Simulation summary

- SrCa<sub>2</sub>BN<sub>3</sub> [P4/mmm, No. 123], hole transport: HSE06 with spin–orbit coupling Seebeck coefficient (1e+18 cm⁻³ doping, 300 K) 542 μV/K, Seebeck coefficient (1e+19 cm⁻³ doping, 300 K) 346 μV/K, Seebeck coefficient (1e+20 cm⁻³ doping, 300 K) 167 μV/K, Seebeck coefficient (1e+21 cm⁻³ doping, 300 K) 40 μV/K
- C10H24BrN2NaO5 [C2], holes: r²SCAN with spin–orbit coupling (remark: The holes are so heavy that they may hop rather than move in bands, which the calculation assumes) Seebeck coefficient (1e+18 cm⁻³ doping, 300 K) 774 μV/K, Seebeck coefficient (1e+19 cm⁻³ doping, 300 K) 576 μV/K, Seebeck coefficient (1e+20 cm⁻³ doping, 300 K) 377 μV/K, Seebeck coefficient (1e+21 cm⁻³ doping, 300 K) 173 μV/K
- GaAl2N3 [Cm], electrons: HSE06 with spin–orbit coupling Seebeck coefficient (1e+18 cm⁻³ doping, 300 K) -329 μV/K, Seebeck coefficient (1e+19 cm⁻³ doping, 300 K) -148 μV/K, Seebeck coefficient (1e+20 cm⁻³ doping, 300 K) -40 μV/K
- CaAg2PdF6 [C2/m], holes: HSE06 with spin–orbit coupling (remark: The holes are so heavy that they may hop rather than move in bands, which the calculation assumes) Seebeck coefficient (1e+18 cm⁻³ doping, 300 K) 779 μV/K, Seebeck coefficient (1e+19 cm⁻³ doping, 300 K) 580 μV/K, Seebeck coefficient (1e+20 cm⁻³ doping, 300 K) 382 μV/K, Seebeck coefficient (1e+21 cm⁻³ doping, 300 K) 182 μV/K